compound & symmetry & method & remark & result \\
\hline
monoclinic AuLu$_8$Li$_7$O$_{16}$ & No. 6 & HSE06 & - & cell volume 386.9 Å³; number of atoms in the cell 32 \\
tetragonal InZn$_2$NaTe$_4$ & No. 121 & HSEsol & - & conventional cell volume (Z = 2) 513.0 Å³; volume per atom 32.06 Å³ \\
alpha-Cs$_3$Sb$_2$Cl$_9$ & No. 150 & RPBE & - & volume of the conventional unit cell (Z = 1) 572.5 Å³ \\
trigonal Ga$_2$Pt$_2$LuSr & No. 164 & r²SCAN+SOC & - & unit cell volume 128.1 Å³; number of atoms in the cell 6; volume per atom 21.35 Å³ \\
Na2ZnF4 & I4/mmm & PET-MAD-S 1.6 (machine-learned potential) & - & unit-cell volume (Z = 2) 183.5 Å³; volume per atom 13.10 Å³ \\
ilmenite SnCdO$_3$ & No. 148 & r²SCAN & - & unit cell volume (hexagonal axes, 30 atoms) 393.3 Å³; volume per atom 13.11 Å³ \\
hexagonal YH$_2$Cl & No. 191 & GGA-PBEsol & - & volume of the conventional unit cell 64.82 Å³; number of atoms in the cell 4 \\
MgZn2-type Mg$_2$Ba & - & GGA-PBEsol & - & cell volume V 388.3 Å³; number of formula units Z 4 \\
orthorhombic VTiMo$_2$O$_8$ & No. 65 & HSE06 & not the ground state & cell volume (24 atoms) 252.2 Å³; volume per atom 10.51 Å³ \\
monoclinic Sn$_4$CO & No. 10 & r²SCAN & - & volume of the conventional unit cell 123.0 Å³; number of formula units Z 1 \\
rhombohedral Pd$_{15}$P$_2$ & No. 148 & r²SCAN & - & unit cell volume (hexagonal axes) 764.0 Å³; number of atoms in the cell 51; volume per atom 14.98 Å³ \\
Ba12Hf6Zr5TiO36 & P4/mmm & r²SCAN & - & unit cell volume (60 atoms) 872.4 Å³ \\
monoclinic AuCs$_4$I$_2$Cl & No. 10 & MACE-MPA-0+D3(BJ) (machine-learned potential) & - & volume of the conventional unit cell (8 atoms) 391.3 Å³ \\
tetragonal Ag$_4$Cu & No. 139 & r²SCAN & - & volume of the conventional unit cell 161.3 Å³; number of atoms in the cell 10 \\
tetragonal Ni$_2$ScLiSb$_2$ & No. 115 & r²SCAN+rVV10 & - & unit cell volume 107.5 Å³; number of formula units Z 1 \\
half-Heusler TiPtGe & F-43m & HSE06 & - & conventional cell volume (Z = 4) 208.4 Å³; volume per atom 17.36 Å³ \\